Simulation summary

With r²SCAN, we obtain for Sc₂ZrTlP₂Se₂(0001) (R3̄m) a surface energy of 0.18 J/m2. Calculations on the (101) surface of LaPd4Sn2 (I4/mcm) (11.7 Å film) with GGA-PBEsol yield a surface energy of 1.33 J/m2. With r²SCAN, we obtain for the (112) surface of lanthanum ruthenium palladium germanide La₂RuPd₃Ge₄ (P4̄m2) (PdGe-terminated, with La₂RuPdGe₂ beneath) a surface energy of 1.12 J/m2. Calculations on the (100) surface of MnNi3Ga (C2/c) with r²SCAN yield a surface energy of 1.75 J/m2.